DFT results

Ba2Eu2Cu2Ti2O11 in P4/mmm
functional: r2SCAN meta-GGA
d(log moment)/d(log volume): 0.13
modulus of hydrostatic compression: 141 GPa

AsCaLi in P-6m2, hexagonal
functional: PET-MAD-S 1.6 (machine-learned potential)
remark: without LO-TO splitting
highest optical phonon frequency at Γ: 438 cm^-1

amorphous N₃₅Zr₆₅
functional: r2SCAN meta-GGA
remark: a learned potential made the glass; some cells are partly ordered; this method failed its lab check
total thermal conductivity κ_tot at 100 K: 1.37 W/(m·K)
total thermal conductivity κ_tot at 150 K: 1.93 W/(m·K)
total thermal conductivity κ_tot at 200 K: 2.43 W/(m·K)
total thermal conductivity κ_tot at 250 K: 2.92 W/(m·K)
total thermal conductivity κ_tot at 400 K: 4.37 W/(m·K)
total thermal conductivity κ_tot at 500 K: 5.37 W/(m·K)

amorphous SiO2–La2O3 (93 mol% SiO2, 7 mol% La2O3)
functional: r2SCAN meta-GGA
remark: a learned potential made the glass
zero-frequency dielectric constant: 5.852